Within r2SCAN+U, VOF (space group P21) is found to have a highest phonon frequency of 730 cm-1, a highest longitudinal phonon frequency at gamma of 729 cm-1, a mean phonon frequency of 356 cm-1, a Debye temperature of the mean phonon frequency of 683 K, a widest phonon gap of 0 cm-1 and a zero point energy of 66.2 meV/atom. monoclinic Mo₂MnMgN₄ (space group P2/c) was studied in r²SCAN, where its elastic constant (C46) equals -4.4 GPa. monoclinic Tl₃O₂H (space group C2/m) was studied in HSE06, where its calculated least direct gap equals 1.49 eV, its calculated band gap with spin-orbit coupling equals 1.18 eV and its calculated least direct gap with spin-orbit coupling equals 1.46 eV. A (1 0 3) slab of tetragonal Pd₂CaAs₂ (space group I4/mmm) (Pd termination above As) was studied in r²SCAN, where its outer atoms move out from slab middle (Pd) equals -0.47 Å. hexagonal IrCr₃Nb₂ (space group P6₃/mmc) was studied in r²SCAN, where its electrons per atom (filled shells, Nb 4d) equals 4.2, its band centre from the Fermi level (filled shells, Nb 4d) equals -2.30 eV, its electrons per atom (filled shells, Cr 3d) equals 5.1, its band centre from the Fermi level (filled shells, Cr 3d) equals -2.17 eV, its electrons per atom (filled shells, Ir 5d) equals 7.8 and its band centre from the Fermi level (filled shells, Ir 5d) equals -3.84 eV. Within r2SCAN+SOC, orthorhombic Rh₂Se₃ (space group Pbcn) (remark: The undoped crystal's own electrons and holes change the coefficient by 10 μV/K or more up to 10²⁰ per cm³ at 300 K, up to 10²⁰ at 600 K and up to 10²¹ at 900 K, and the second set's often at heavier doping and lower temperature too. Those values, of which some even have their sign reversed, hang on the overlap, and on giving electrons and holes the same relaxation time. r2SCAN can close a real gap. HSE06 gives these bands a gap of 0.20 eV) is found to have a undoped Seebeck coefficient (300 K) of -14 μV/K, a undoped Seebeck coefficient (600 K) of -8 μV/K and a undoped Seebeck coefficient (900 K) of -4 μV/K. a-SiO₂/a-HfO₂ (oxide layer: 75% Sc + 25% Cs) was studied in r²SCAN (remark: a learned potential made the glass), where its threshold shift equals -0.536 V, its added thickness equals 2.58 Å and its energy per cation from its crystalline oxide equals -0.373 eV. BaSrTiSe4 (space group P21/m) was studied in PBEsol, where its mean electronic relative permittivity equals 6.540 and its long-wavelength refractive index (mean over directions) equals 2.557. Within PET-MAD-S 1.6+D3(BJ) (machine-learned potential), BeCdSe2 (space group P-4m2) (+0.5% biaxial strain in the (001) plane) is found to have a volume of 22.1 Å³ per atom. Within PET-OMat-S (machine-learned potential), hexagonal AlMo₄GeC₂ (space group P6̄m2) is found to have a shear modulus (Hill average) of 81.88 GPa, a Young's modulus (Hill average) of 215.3 GPa, an elastic constant C11 of 283.4 GPa, an elastic constant C12 of 117.9 GPa, an elastic constant C13 of 168.7 GPa and an elastic constant C33 of 275.6 GPa. Within r2SCAN shifted to the HSE06 gap, monoclinic BiGdSr₄O₈ (space group P2/m) is found to have a refractive index at 589 nm (at 36° from c) of 1.73, a refractive index at 589 nm (along b) of 2.08 and a refractive index at 589 nm (at 37° from a) of 2.08. trigonal Nb₂CuS₄ (space group P3m1) was studied in r2SCAN+rVV10, where its barrier to sliding equals 2.67 meV/Å² and its barrier to sliding, at the harder gap if there are two equals 2.67 meV/Å².